Simulation summary

BeZn2S2Se (P3m1), +1.5% biaxial strain in the (0001) plane
functional: PET-OMat-S (machine-learned potential)
energy relative to the unstrained structure: 3.804 meV per atom
average of the two in-plane principal stresses (tension taken as positive): 2.035 GPa